First-principles data

* Mg₃BeS₃Se (R3m): LDA hole effective mass (harmonic mean over directions) 0.579 m_0
* V₂Sr₃O₈ (C2), (001) plane strained biaxially by -1.6%: SOGGA11 (remark: doubtful) hole effective mass (harmonic mean over directions) 2.819 m_0
* InZnCuSe₃ (Cm): TASK (remark: doubtful) hole effective mass (harmonic mean over directions) 0.355 m_0
* CaSn2Te3 (P-3m1), -2% biaxial strain in the (0001) plane: GLLB-SC hole effective mass (harmonic mean over directions) 0.154 m_0
* TaRb₃Se₂Po₂ (Fmm2): MVS hole effective mass (harmonic mean over directions) 0.921 m_0
* GaInSc₅N₇ (R3m): GGA-PBEsol (remark: doubtful: the gap is so narrow that the bands may be inverted) hole effective mass (harmonic mean over directions) 0.480 m_0
* AuRbF₆ (R-3): BEEF-vdW hole effective mass (harmonic mean over directions) 4.891 m_0, G_VRH 7.79 GPa, VRH Young's modulus 20.35 GPa, elastic constant C11 33.56 GPa, elastic constant C12 12.19 GPa
* Mg₂SrSe₃ (Immm): optB86b-vdW hole effective mass (harmonic mean over directions) 0.363 m_0
* Cd₂ZnTe₃ (Cmc2₁): AM05 hole effective mass (harmonic mean over directions) 0.193 m_0, ΔH_mix relative to ZnTe (P63mc) and CdTe (P63mc) 2.626 meV per atom
* TlLiCl₄ (C2/m), two-dimensional structure, thickness of 3 layers: HISS (remark: doubtful) hole effective mass (harmonic mean over directions) 1.375 m_0
* Zn₂LiNaAg₂Se₄ (C222): vdW-DF2 hole effective mass (harmonic mean over directions) 0.824 m_0
* Zn₂Be₂STe₃ (Pmm2): r²SCAN hole effective mass (harmonic mean over directions) 0.319 m_0
* CaAs₂O₄ (I4/mmm): r²SCAN hole effective mass (harmonic mean over directions) 0.540 m_0
* Sr2ZnO2I2 (I4/mmm): r²SCAN+D4 hole effective mass (harmonic mean over directions) 0.743 m_0
* SnPb₅S₄Se₂ (P-3m1): r²SCAN (remark: doubtful) hole effective mass (harmonic mean over directions) 0.126 m_0
* FeCrF₆ (R-3): mTASK (remark: not the ground state; doubtful) hole effective mass (harmonic mean over directions) 5.530 m_0
* RuN3O3Br (P63mc): rVV10 (remark: doubtful) hole effective mass (harmonic mean over directions) 2.285 m_0
* InAl₄P₄Sb (I-4): r²SCAN hole effective mass (harmonic mean over directions) 0.320 m_0, highest zone-center phonon frequency of the computed cell 428.9 1/cm, ΔH_mix relative to In₅P₄Sb (I-4) and Al₅P₄Sb (I-4) 3.583 meV per atom
* Cs3Au2Cl2Br3 (I4/mmm): r²SCAN+D4 (remark: doubtful) hole effective mass (harmonic mean over directions) 2.208 m_0
* InYSiGeO₇ (P1): TASK hole effective mass (harmonic mean over directions) 2.376 m_0
* InScMgSiO₆ (R3): r²SCAN (remark: doubtful) hole effective mass (harmonic mean over directions) 2.922 m_0
* B6NP4As (P3m1), at 5 GPa: GGA-PBEsol (remark: doubtful: the gap is so narrow that the bands may be inverted) hole effective mass (harmonic mean over directions) 0.343 m_0
* HgPb₃SeTe₃ (Amm2): r²SCAN hole effective mass (harmonic mean over directions) 0.164 m_0
* B2 SrS, 4.5 GPa: rSCAN hole effective mass (harmonic mean over directions) 0.417 m_0